Simulation summary

PBEsol gives MoRu (R3̄m, No. 166) (at the lattice parameters of RuNi) a ρ0λ within the basal plane of 3.311 10⁻¹⁶ Ω m² and a bulk resistivity × MFP, c direction of 5.047 10⁻¹⁶ Ω m².